Tl2PdHgCl6 [C2/m] by r²SCAN -> wavenumber of the lowest-lying optical phonon at the Brillouin zone centre (negative if imaginary) 27.50 cm^-1, mean clamped-ion dielectric constant 4.029, polarization-averaged long-wavelength refractive index 2.007
trigonal GeO2(10-10) on top of rhombohedral RbLuO2(0001) by r²SCAN+rVV10 -> shortest distance across the interface 2.77 Å
TiPt2Al4 [R-3m] by r²SCAN -> Fermi-level DOS including spin-orbit effects 0.45 per eV per atom, cohesive energy with SOC 5.12 eV per atom
YRhC [P42/mmc] by GGA-PBEsol -> ΔE_f -0.45 eV per atom